Computed values

When TiSi3O8 in P3m1 is calculated with hybrid DFT (HSE06), the unit-cell volume (12 atoms) is 221.8 Å³.

We ran DFT (PBEsol) on MnNi6Al in P4/mmm and found that its unit-cell volume is 86.50 Å³ and its number of atoms in the cell is 8.

When TiTaMoGa in P4mm is calculated with DFT (r2SCAN), the unit-cell volume is 64.44 Å³, the number of atoms in the cell is 4 and the volume per atom is 16.11 Å³.

We ran DFT (PBE) on Zr3NbTi4Si8 in Pmm2 and found that its unit-cell volume is 257.4 Å³, its number of atoms in the cell is 16 and its volume per atom is 16.09 Å³.

We ran BLYP+D3(BJ) on KNa2LaI6 in R3 and found that its unit-cell volume (hexagonal axes, 30 atoms) is 1198 Å³ and its volume per atom is 39.92 Å³.

We ran r²SCAN+rVV10 on K2NaBi in Fm-3m and found that its unit-cell volume is 591.7 Å³ and its number of formula units Z is 4.

When ScInN2 in Cmmm is calculated with DFT (PBEsol), the unit-cell volume is 286.3 Å³, the number of atoms in the cell is 24 and the volume per atom is 11.93 Å³.

When Na2GeTe3 in Cmc2_1 is calculated with r²SCAN+rVV10, the unit-cell volume is 860.4 Å³, the number of atoms in the cell is 24 and the volume per atom is 35.85 Å³.

When TiNbZn2 in P4/mmm is calculated with DFT (r2SCAN), the unit-cell volume (Z = 1) is 61.88 Å³.

When SbNO in Cc is calculated with DFT (PBEsol), the unit-cell volume (12 atoms) is 242.0 Å³.

We ran rev-vdW-DF2 on PdPtAgGa in I4/mmm and found that its unit-cell volume is 249.3 Å³ and its number of atoms in the cell is 16.

When Ta3NbN4 in Cm is calculated with PET-OMat-S (machine-learned potential), the unit-cell volume is 172.7 Å³, the number of formula units Z is 2 and the volume per atom is 10.79 Å³.